Within r2SCAN, monoclinic AuSbSO2F6 (space group P21/c) is found to have a magnetic moment of 0.00 μB/formula unit.

Within PBEsol, tetragonal Cs2MoCl4Br2 (space group I4/mmm) (remark: other calculations of this phase find no net moment) is found to have a magnetic moment of 2.00 μB/formula unit.

Within rev-vdW-DF2, monoclinic AlIBr2 (space group Cm) is found to have a magnetic moment of 0.00 μB/formula unit.

Within r2SCAN+rVV10, trigonal BiNbO5 (space group P31) (remark: the magnetic order is undecided) is found to have a magnetic moment of 0.33 μB/formula unit.

Within EV93, monoclinic Eu2Pt6Si (space group C2/m) (remark: another spin order may be lower) is found to have a magnetic moment of 13.33 μB/formula unit.

Within r2SCAN, trigonal Rb3LiHg2F9 (space group P-3m1) is found to have a magnetic moment of 1.00 μB/formula unit.

Within r2SCAN, tetragonal CoNiIn2 (space group P4/mmm) (remark: another spin order may be lower) is found to have a magnetic moment of 1.12 μB/formula unit.

orthorhombic Hf3ZrMn2GaSb2 (space group Amm2) was studied in HSE06 (remark: not the ground state), where its magnetic moment equals 6.99 μB/formula unit.

Within r2SCAN, monoclinic SiAs2Se5 (space group P21/c) is found to have a magnetic moment of 0.00 μB/formula unit.

Gd3Co2Sn7 (space group P-1) was studied in PBE+U, where its magnetic moment equals 0.00 μB/formula unit.

hexagonal BaPt3CuAu (space group P-6m2) was studied in r2SCAN, where its magnetic moment equals 0.00 μB/formula unit.

Within r2SCAN, tetragonal KNaSi2 (space group I41/acd) is found to have a magnetic moment of 0.00 μB/formula unit.